Simulation summary

AgAlNi2O6 (C2/m) by r²SCAN → bulk modulus B 93 GPa
Fe4AlGe (C2/m) by r²SCAN → bulk modulus B 152 GPa
MnNi4P3Y2 (P-4m2) by r²SCAN → bulk modulus B 147 GPa
B4TaZr (P6/mmm) by r²SCAN → bulk modulus B 278 GPa
BiMn2Na3O6 (C2) by SevenNet-0 (machine-learned potential) → bulk modulus B 76 GPa
NiSi3Zr3 (C2/m) by r²SCAN → bulk modulus B 159 GPa
cubic SrF2 (Fm-3m) by GGA-PBEsol → bulk modulus B 74 GPa; vs experimental value: bulk modulus = 74.5 GPa (fluorite, low-temperature limit)
Sc2Th (R-3m) by r²SCAN → bulk modulus B 54 GPa
Cd5S4Se2Zn (Cm) by Stillinger-Weber (force field) → bulk modulus B 62 GPa
SrY3Rh8 (R3m) by r²SCAN → bulk modulus B 153 GPa
Dy3S2Cl5 (Pnma) by r²SCAN → bulk modulus B 55 GPa
BaSr2GaO4F (I4/mcm) by r²SCAN → bulk modulus B 96 GPa
epsilon1-Cu3Ge (Pmmn) by r²SCAN → bulk modulus B 144 GPa
LaCu4P3 (P4/mmm) by r²SCAN → bulk modulus B 109 GPa
Ga2O2SnTi5 (Amm2) by MACE-MPA-0 (machine-learned potential) (remark: doubtful: the cell is unstable against strain in DFT) → bulk modulus B 125 GPa
CaIn8Rh4 (I4/mmm) by r²SCAN → bulk modulus B 109 GPa
La6AuAs5 (C2/m) by r²SCAN+rVV10 → bulk modulus B 70 GPa
FeIr3 (P63/mmc) by r²SCAN → bulk modulus B 306 GPa
CaPdZn (Pnma) by r²SCAN → bulk modulus B 72 GPa
SbSc6Se5 (C2/m) by r²SCAN → bulk modulus B 84 GPa
Al2As2GaIn3P4 (Cm) by SevenNet-l3i5+D3(BJ) (machine-learned potential) → bulk modulus B 65 GPa
Fe12GaSn (P2/m) by PET-OMat-S (machine-learned potential) → bulk modulus B 133 GPa
AgCu4Hf4Pd3 (I4mm) by GGA-PBEsol → bulk modulus B 163 GPa
LiPt7 (Fm-3m) by r²SCAN → bulk modulus B 242 GPa
EuInPd (P-62m) by r²SCAN → bulk modulus B 68 GPa
HfMg2Rh3 (P-3m1) by r²SCAN → bulk modulus B 155 GPa
ordered Hf0.75Zr0.25S2 (R-3m) by r²SCAN+rVV10 → bulk modulus B 37 GPa
B2BaIrOs (I-4m2) by r²SCAN → bulk modulus B 101 GPa
Al3Rh (Pm-3n) by GGA-PBEsol → bulk modulus B 146 GPa
CuLaOS (P4/nmm) by r²SCAN → bulk modulus B 90 GPa
Ca3Au4In4 (Immm) by r²SCAN → bulk modulus B 69 GPa
Pb6Se7Sn (R-3m) by PET-MAD-S 1.6 (machine-learned potential) → bulk modulus B 47 GPa